Simulation summary

With DFT (PBEsol), we obtain for LaLuCu$_2$O$_2$Te$_2$ (space group P4mm, No. 99) a unit cell volume of 148.7 Å³ and a number of formula units Z of 1. Calculations on Cd (space group P6/mmm, No. 191) with PET-OMAD-S (machine-learned potential) yield a unit cell volume (3 atoms) of 64.33 Å³. Calculations on CuCoAl (space group P-62m) with MACE-MPA-0 (machine-learned potential) yield a unit cell volume (9 atoms) of 109.2 Å³. With DFT (PBEsol), we obtain for TiNb$_2$Ru$_3$ (space group P4/mmm, No. 123) a unit cell volume (Z = 1) of 89.86 Å³ and a volume per atom of 14.98 Å³. Calculations on Mn3Al10 (space group P63/mmc) with r2SCAN meta-GGA yield a unit cell volume (26 atoms) of 383.8 Å³ and a volume per atom of 14.76 Å³. With r2SCAN meta-GGA, we obtain for Ca$_2$ScVO$_6$ (space group P2$_1$/c, No. 14) a unit cell volume of 227.6 Å³ and a number of formula units Z of 2. Calculations on InTi4N3 (space group P63/mmc) with r2SCAN meta-GGA yield a unit cell volume (16 atoms) of 189.0 Å³. With r2SCAN meta-GGA, we obtain for GeSi$_3$ (space group R$\bar{3}$m, No. 166) a unit cell volume (hexagonal axes) of 497.8 Å³, a number of atoms in the cell of 24 and a volume per atom of 20.74 Å³. Calculations on CrFe$_2$AlB$_4$ (space group Pmmm, No. 47) with r2SCAN meta-GGA yield a unit cell volume of 68.24 Å³ and a number of formula units Z of 1. With HISS, we obtain for NiAlAs (space group F$\bar{4}$3m, No. 216) a unit cell volume of 172.7 Å³ and a number of formula units Z of 4. Calculations on Hf$_3$GeSn$_2$ (space group P3m1, No. 156) with r2SCAN meta-GGA yield a unit cell volume (Z = 2) of 337.0 Å³. Calculations on W$_2$Ge (space group Cmcm, No. 63) with r2SCAN meta-GGA yield a unit cell volume of 202.0 Å³ and a number of formula units Z of 4. Calculations on Th$_3$Ni$_3$Bi$_4$ (space group I$\bar{4}$3d, No. 220) with HSEsol yield a unit cell volume (40 atoms) of 902.4 Å³. Calculations on Ca2MgIr2 (space group Immm) with r2SCAN meta-GGA yield a unit cell volume (10 atoms) of 214.5 Å³. With r2SCAN meta-GGA, we obtain for CsAuS (space group Cmcm, No. 63) a unit cell volume (Z = 4) of 407.6 Å³. With HSE06+D3, we obtain for Ag$_2$CdSiTe$_3$S (space group Cm, No. 8) a unit cell volume of 439.7 Å³, a number of atoms in the cell of 16 and a volume per atom of 27.48 Å³. With r2SCAN+rVV10, we obtain for Rb$_2$CrBr$_2$Cl$_2$ (space group Cmce, No. 64) a unit cell volume (Z = 4) of 839.2 Å³. Calculations on NaGeBO$_4$ (space group I$\bar{4}$, No. 82) with HSE06 hybrid DFT yield a unit cell volume (Z = 2) of 160.4 Å³ and a volume per atom of 11.46 Å³. With GFN1-xTB (tight binding), we obtain for GaAlAs$_2$ (space group F$\bar{4}$3m, No. 216) a unit cell volume of 1460 Å³, a number of formula units Z of 16 and a volume per atom of 22.81 Å³. Calculations on RbH2PO4 (space group I-42d) with revTPSS yield a unit cell volume of 432.6 Å³, a number of atoms in the cell of 32 and a volume per atom of 13.52 Å³. With PET-OMAD-S (machine-learned potential), we obtain for La$_3$LuS$_4$ (space group Cmmm, No. 65) a unit cell volume (16 atoms) of 367.2 Å³. With r2SCANh, we obtain for Mg$_3$ZnS$_4$ (space group P$\bar{4}$3m, No. 215) a unit cell volume of 174.7 Å³ and a number of atoms in the cell of 8. Calculations on AlSF (space group P-1) with rev-vdW-DF2 yield a unit cell volume of 101.8 Å³, a number of atoms in the cell of 6 and a volume per atom of 16.96 Å³. Calculations on C$_{10}$H$_{24}$P$_2$O$_4$ (space group C2/m, No. 12) with rVV10 yield a unit cell volume of 743.4 Å³ and a number of formula units Z of 2.